1. ilmenite nickel(II) titanate: BEEF-vdW Ni spin moment 1.54 μ_B; vs observed: ordered moment 2.2 μB (trigonal, for Ni, 4.2 K)
2. monoclinic MnCoNiLi3O6 in C2: RPBE Ni spin moment 1.51 μ_B, Mn spin moment 2.50 μ_B
3. orthorhombic nickel(II) sulfate (NiSO4) in Cmcm: r2SCAN+U Ni spin moment 1.73 μ_B; vs observed: ordered moment 2.1 μB (orthorhombic, for Ni, 4.2 K)